Computed values

Ce$_2$(CN$_2$)NCl (space group Cmmm) (at 600 K) was studied in r²SCAN, where its third-order anharmonic force in classically sampled thermal configurations as a percent of the harmonic force equals 23.
Within r²SCAN, arsenopyrite-type IrN$_2$ (at 300 K) is found to have a third-order anharmonic force in classically sampled thermal configurations as a percent of the harmonic force of 9, a four-phonon percentage of the total scattering rate of heat-carrying phonons of 2 and a percentage of κ$_{lat}$ carried by phonon coherences of 0.00.
Within r2SCAN+U, Ba3Ta2VO9 (space group P-3m1) (at 600 K) is found to have a third-order anharmonic force in classically sampled thermal configurations as a percent of the harmonic force of 20, a four-phonon percentage of the total scattering rate of heat-carrying phonons of 10 and a percentage of κ$_{lat}$ carried by phonon coherences of 14.
Ba$_3$MgTaNbO$_9$ (space group P3m1) (at 600 K) was studied in r²SCAN, where its third-order anharmonic force in classically sampled thermal configurations as a percent of the harmonic force equals 21, its four-phonon percentage of the total scattering rate of heat-carrying phonons equals 10 and its percentage of κ$_{lat}$ carried by phonon coherences equals 24.
Within r²SCAN, Ba2CuIrO6 (space group I4/m) (at 300 K) is found to have a third-order anharmonic force in classically sampled thermal configurations as a percent of the harmonic force of 20, a four-phonon percentage of the total scattering rate of heat-carrying phonons of 17 and a percentage of κ$_{lat}$ carried by phonon coherences of 8.
Within r²SCAN, calcium titanate-type MgAl$_2$O$_4$ (at 600 K) is found to have a third-order anharmonic force in classically sampled thermal configurations as a percent of the harmonic force of 15, a four-phonon percentage of the total scattering rate of heat-carrying phonons of 13 and a percentage of κ$_{lat}$ carried by phonon coherences of 17.
ZnAs$_2$O$_4$ (space group P4$_2$/mbc) (at 600 K) was studied in r²SCAN, where its third-order anharmonic force in classically sampled thermal configurations as a percent of the harmonic force equals 22, its four-phonon percentage of the total scattering rate of heat-carrying phonons equals 28 and its percentage of κ$_{lat}$ carried by phonon coherences equals 32.
BiGaRuO$_6$ (space group P4$_2$nm) (at 600 K) was studied in r²SCAN, where its third-order anharmonic force in classically sampled thermal configurations as a percent of the harmonic force equals 19, its four-phonon percentage of the total scattering rate of heat-carrying phonons equals 8 and its percentage of κ$_{lat}$ carried by phonon coherences equals 11.
Within r²SCAN, Ba$_3$AlHO$_4$ (space group Pnma) (at 300 K) is found to have a third-order anharmonic force in classically sampled thermal configurations as a percent of the harmonic force of 17, a four-phonon percentage of the total scattering rate of heat-carrying phonons of 8 and a percentage of κ$_{lat}$ carried by phonon coherences of 17.
Mg$_2$BN$_2$Br (space group C2/c) (at 300 K) was studied in r²SCAN, where its third-order anharmonic force in classically sampled thermal configurations as a percent of the harmonic force equals 15, its four-phonon percentage of the total scattering rate of heat-carrying phonons equals 18 and its percentage of κ$_{lat}$ carried by phonon coherences equals 6.
Within r²SCAN, PdSe$_2$ (space group Pa-3) (at 300 K) is found to have a third-order anharmonic force in classically sampled thermal configurations as a percent of the harmonic force of 24, a four-phonon percentage of the total scattering rate of heat-carrying phonons of 8 and a percentage of κ$_{lat}$ carried by phonon coherences of 10.
Within r²SCAN, Gd$_2$HfO$_5$ (space group C2/c) (at 600 K) is found to have a third-order anharmonic force in classically sampled thermal configurations as a percent of the harmonic force of 21, a four-phonon percentage of the total scattering rate of heat-carrying phonons of 21 and a percentage of κ$_{lat}$ carried by phonon coherences of 49.
Within r²SCAN, MgS (space group R3m) (at 600 K) is found to have a third-order anharmonic force in classically sampled thermal configurations as a percent of the harmonic force of 29, a four-phonon percentage of the total scattering rate of heat-carrying phonons of 23 and a percentage of κ$_{lat}$ carried by phonon coherences of 2.
Within r²SCAN, La$_3$MnGaS$_7$ (space group P6$_3$) (at 600 K) is found to have a third-order anharmonic force in classically sampled thermal configurations as a percent of the harmonic force of 26, a four-phonon percentage of the total scattering rate of heat-carrying phonons of 10 and a percentage of κ$_{lat}$ carried by phonon coherences of 28.
Ti$_3$SiC$_2$ MAX phase (at 300 K) was studied in r²SCAN, where its third-order anharmonic force in classically sampled thermal configurations as a percent of the harmonic force equals 12, its four-phonon percentage of the total scattering rate of heat-carrying phonons equals 4 and its percentage of κ$_{lat}$ carried by phonon coherences equals 1.
CaNiPt$_3$O$_8$ (space group R-3m) (at 300 K) was studied in r2SCAN+U, where its third-order anharmonic force in classically sampled thermal configurations as a percent of the harmonic force equals 13, its four-phonon percentage of the total scattering rate of heat-carrying phonons equals 5 and its percentage of κ$_{lat}$ carried by phonon coherences equals 1.